Calculated properties

Within r2SCAN+rVV10, CoGaTaS5 (P3m1) is found to have a volume of the unit cell of 141.5 Å³ and a number of formula units Z of 1. Within PET-OMAD-S (machine-learned potential), tetragonal SrPd₂As₂ (I4/mmm) is found to have a volume of the conventional unit cell (10 atoms) of 194.7 Å³ and a volume per atom of 19.47 Å³. Within r2SCAN meta-GGA, monoclinic Hf₆CN₂ (C2/m) is found to have a cell volume (Z = 2) of 284.9 Å³. tetragonal ThScSb (P4/nmm) was studied in r2SCAN+rVV10, where its volume of the conventional unit cell (Z = 2) equals 162.2 Å³ and its volume per atom equals 27.04 Å³. Within optB86b-vdW, tetragonal Sr₂MgAg₄Ga₃ (P4̄m2) is found to have a unit cell volume of 222.6 Å³ and a number of formula units Z of 1. orthorhombic Sc₅SbP₄ (Immm) was studied in DFT (PBEsol), where its conventional cell volume equals 386.3 Å³, its number of formula units Z equals 2 and its volume per atom equals 19.31 Å³. Within r2SCAN meta-GGA, orthorhombic Pd₂Ga (Pnma) is found to have a cell volume V (12 atoms) of 175.2 Å³. rhombohedral Cd₅S₃SeTe (R3m) was studied in PET-OMat-S (machine-learned potential), where its volume of the conventional unit cell (hexagonal axes, 30 atoms) equals 862.8 Å³. Within r2SCAN meta-GGA, Ni3Se4 (Fd-3m) is found to have a unit cell volume of 984.5 Å³, a number of formula units Z of 8 and a volume per atom of 17.58 Å³. Within mBEEF, Mo4IrRhCo2 (P4/mmm) is found to have a unit cell volume of 107.5 Å³, a number of formula units Z of 1 and a volume per atom of 13.44 Å³. Within r2SCAN meta-GGA, xenotime YPO₄ (I4₁/amd) is found to have a unit-cell volume (Z = 4) of 287.2 Å³. Within r2SCAN meta-GGA, Cu2Mo4O13 (P-1) is found to have a volume of the conventional unit cell (19 atoms) of 272.3 Å³. Within r2SCAN+rVV10, triclinic C₂₈H₁₄F₁₀N₄ (P1̄) is found to have a unit-cell volume of 589.7 Å³, a number of atoms in the cell of 56 and a volume per atom of 10.53 Å³. Within HSE06 hybrid DFT, MgY3Al2 (P4/mmm) is found to have a volume of the conventional unit cell (6 atoms) of 147.4 Å³ and a volume per atom of 24.57 Å³. Within AM05, Sc (Im-3m) is found to have a cell volume V of 48.01 Å³ and a number of atoms in the cell of 2. orthorhombic WMo₃S₈ (Imm2) was studied in DFT-LDA, where its volume of the conventional unit cell equals 404.3 Å³ and its number of formula units Z equals 2. tetragonal LiFe₂ZnAs₂ (P4mm) was studied in DFT (PBEsol), where its conventional cell volume equals 83.12 Å³ and its number of atoms in the cell equals 6. orthorhombic AlIn₂GaTe₄ (I222) was studied in DFT-LDA, where its cell volume equals 430.6 Å³ and its number of atoms in the cell equals 16. Within HISS, tetragonal Nb₆Mn₄AgPd (I4/mmm) is found to have a unit cell volume of 364.4 Å³ and a number of formula units Z of 2. orthorhombic La₂BiTe (Pmmm) was studied in PET-OMat-S (machine-learned potential), where its cell volume V (4 atoms) equals 142.0 Å³ and its volume per atom equals 35.51 Å³. Fe2PdAg (P4/mmm) was studied in r2SCAN meta-GGA, where its unit cell volume equals 225.1 Å³, its number of atoms in the cell equals 16 and its volume per atom equals 14.07 Å³. orthorhombic Ti₃Co₅Al₄ (Pmm2) was studied in MACE-MPA-0 (machine-learned potential), where its volume of the unit cell (Z = 1) equals 157.5 Å³. In5PAs4 (Cm) was studied in DFT (PBEsol), where its volume of the unit cell equals 553.1 Å³ and its number of atoms in the cell equals 20. Within HSE06 hybrid DFT, trigonal Nd₄O₅Te (P3̄m1) is found to have a unit cell volume of 181.1 Å³ and a number of atoms in the cell of 10.